{"compound": "CeRu2Si2", "space_group": "I4/mmm", "method": "MACE-MPA-0 (machine-learned potential)", "conventional cell volume [Å³]": 172.3, "number of formula units Z": 2}